DFT results

Within PBEsol, Cd5Hg3S8 (space group P3m1) (remark: without LO-TO splitting) is found to have a highest zone-center phonon of 292 cm-1. Within r2SCAN, CrRuGa (space group I4mm) is found to have an electrons per atom (filled shells, Cr 3d) of 5.0, a band centre from the Fermi level (filled shells, Cr 3d) of -2.15 eV, an electrons per atom (filled shells, Ru 4d) of 7.4, a band centre from the Fermi level (filled shells, Ru 4d) of -2.64 eV, an electrons per atom (filled shells, Ga 4s) of 1.0 and a band centre from the Fermi level (filled shells, Ga 4s) of -7.55 eV.